HfZrO4 [Pc], Mg on Hf's site next to Ti on Hf's site, an ordered alloy by HSE → total magnetic moment in charge state 0 0 μ_B, total magnetic moment in charge state -2 0 μ_B, total magnetic moment in charge state -3 1 μ_B, total magnetic moment in charge state -4 2 μ_B